Calculated properties

Mg3Pd2Ag3 in P-62m was studied in SevenNet-0 (machine-learned potential), where its volume of the conventional unit cell (Z = 1) equals 143.3 Å³.
Within r2SCAN, Si<sub>2</sub>C<sub>3</sub> in R3m is found to have a unit cell volume (hexagonal axes, Z = 6) of 280.7 Å³.
Within r2SCAN, CrNi<sub>2</sub>Ga<sub>2</sub> in Pm is found to have a unit cell volume (80 atoms) of 1088 Å³ and a volume per atom of 13.60 Å³.
Within r2SCAN, NdCoZn<sub>4</sub> in P-6m2 is found to have a volume of the unit cell (Z = 1) of 99.54 Å³ and a volume per atom of 16.59 Å³.
AuPd<sub>2</sub>In in P-3m1 was studied in PBEsol, where its unit cell volume (4 atoms) equals 66.82 Å³.
InAlO<sub>3</sub> in P6<sub>3</sub>/mmc was studied in PBEsol, where its unit cell volume (10 atoms) equals 109.5 Å³ and its volume per atom equals 10.95 Å³.
Within SevenNet-0 (machine-learned potential), CdGa<sub>2</sub>O<sub>4</sub> in R3m is found to have a volume of the unit cell (hexagonal axes) of 2014 Å³, a number of formula units Z of 24 and a volume per atom of 11.99 Å³.
NbMoFeCoSi<sub>2</sub> in Pmn2<sub>1</sub> was studied in r2SCAN, where its unit cell volume (12 atoms) equals 155.9 Å³.
Within r2SCAN, Ta<sub>3</sub>AlC<sub>2</sub> in R3m is found to have a cell volume (hexagonal axes) of 238.0 Å³ and a number of atoms in the cell of 18.
Within PBE, K<sub>2</sub>HCl in P4/mbm is found to have a conventional cell volume of 207.2 Å³ and a number of formula units Z of 2.
Hf2MoAu in P4/mmm was studied in HSEsol, where its conventional cell volume equals 73.33 Å³ and its number of formula units Z equals 1.
Within r2SCAN+U, LiMn<sub>2</sub>BO<sub>6</sub> in Fdd2 is found to have a volume of the conventional unit cell of 687.2 Å³, a number of formula units Z of 8 and a volume per atom of 8.590 Å³.
ordered WS<sub>0.25</sub>Se<sub>1.75</sub> in Pm was studied in GFN1-xTB (tight binding), where its cell volume V equals 223.1 Å³ and its number of atoms in the cell equals 12.
Within HSE06+D3(BJ), NbTe<sub>2</sub> in R3m is found to have a unit cell volume (hexagonal axes, Z = 3) of 217.5 Å³.
GaB<sub>4</sub>As<sub>5</sub> in Cm was studied in HSE06, where its unit cell volume equals 303.3 Å³ and its number of atoms in the cell equals 20.
Within HSE03, MgHgZn2Se4 in P3m1 is found to have a conventional cell volume of 204.6 Å³ and a number of atoms in the cell of 8.